vdW-DF3-opt2 gives skutterudite IrAs$_{3}$ a volume of the unit cell (Z = 8) of 624.0 Å³. PBEsol gives Ti$_{2}$Zr$_{2}$O [P4/mmm] a volume of the unit cell of 80.75 Å³ and a number of atoms in the cell of 5. PET-OMAD-S (machine-learned potential) gives KCdCl3 [Pnma] a volume of the unit cell (Z = 4) of 505.7 Å³. optB88-vdW predicts that Pt$_{4}$Se$_{3}$S$_{5}$ [P3m1] has a volume of the unit cell of 243.7 Å³ and a number of atoms in the cell of 12. vdW-DF3-opt2 gives CdSb [Pbca] a volume of the unit cell of 468.5 Å³ and a number of formula units Z of 8. r2SCAN gives K3Bi2V3O12 [C2/c] a volume of the unit cell of 1264 Å³ and a number of atoms in the cell of 80. r2SCAN predicts that Zr4In2AlGa [P4/mmm] has a volume of the unit cell of 163.4 Å³ and a number of formula units Z of 1. BEEF-vdW predicts that Cu$_{3}$In [Pmmn] has a volume of the unit cell of 118.9 Å³, a number of atoms in the cell of 8 and a volume per atom of 14.86 Å³. HSE06 gives CsCdBi [P4/nmm] a volume of the unit cell of 237.2 Å³ and a number of formula units Z of 2. r2SCAN predicts that ScNi$_{4}$Cd [F$\bar{4}$3m] has a volume of the unit cell of 316.6 Å³ and a number of formula units Z of 4. GFN1-xTB (tight binding) gives ZrTi3V2N6 [Pmm2] a volume of the unit cell of 103.9 Å³ and a number of atoms in the cell of 12. HISS gives VCr$_{3}$S$_{6}$ [R$\bar{3}$] (remark: not the ground state) a volume of the unit cell (hexagonal axes) of 532.4 Å³, a number of formula units Z of 3 and a volume per atom of 17.75 Å³. optB88-vdW predicts that Mg2ZnN2 [C2/m] has a volume of the unit cell of 273.4 Å³ and a number of formula units Z of 4. r2SCAN predicts that K2LiMnH6 [P-3m1] has a volume of the unit cell of 134.5 Å³ and a number of atoms in the cell of 10. LDA predicts that K2NaBP2 [C2/m] has a volume of the unit cell (Z = 4) of 599.4 Å³. PBEsol predicts that CaZnSiGeN$_{4}$ [I$\bar{4}$] has a volume of the unit cell (16 atoms) of 189.6 Å³. r²SCAN+U predicts that Sm$_{2}$AlCrO$_{6}$ [P2$_{1}$/c] has a volume of the unit cell (Z = 2) of 218.2 Å³. MACE-MPA-0 (machine-learned potential) gives beta-tin Ge a volume of the unit cell (4 atoms) of 78.51 Å³. PBEsol gives MoCu3 [P63/mmc] a volume of the unit cell of 99.89 Å³ and a number of formula units Z of 2. r2SCAN gives PbSi$_{7}$C$_{8}$ [P3m1] a volume of the unit cell of 179.2 Å³ and a number of formula units Z of 1. r2SCAN gives Ru$_{5}$Ga$_{4}$Ge [P4/mmm] a volume of the unit cell (10 atoms) of 134.9 Å³. PET-OMat-S (machine-learned potential) gives In$_{5}$P$_{4}$As [I$\bar{4}$] a volume of the unit cell (20 atoms) of 541.1 Å³ and a volume per atom of 27.06 Å³. r2SCAN gives InAu$_{2}$Sb [P4/mmm] a volume of the unit cell of 92.02 Å³ and a number of formula units Z of 1. LDA gives PbTe2 [I4/mcm] a volume of the unit cell (12 atoms) of 382.2 Å³ and a volume per atom of 31.85 Å³.